- yttrium scandium zirconium antimonide YSc₂ZrSb₂ (space group I4mm, #107): r2SCAN magnetisation 0.12 T, spin polarisation at Fermi level 28 %
- silver cadmium iridium hydride AgCdIrH₆ (space group F4̄3m, #216): N12 electron effective mass 0.60 electron masses
- scandium digermanide (space group Cmcm, #63): r2SCAN permittivity at 633 nm (ε1) -4.2, permittivity at 633 nm (ε2) 18
- Ti3Ru (space group Pm-3n): LDA volume 14.7 Å³ per atom